First-principles data

When Sc2Si2O7 (P43212) (gap: G0W0) is calculated with G₀W₀@r2SCAN, the computed minimum direct G0W0 band gap without excitonic effects is 7.87 eV.